Compound  Functional  Interfacial work of separation [J/m2]  Smallest cross-interface atomic separation [Å]  Interfacial dipole shift [eV]
Ia-3 Gd2O3(110) on Fd-3m MgSc2S4(110)  r2SCAN+rVV10  1.26  1.89  -1.23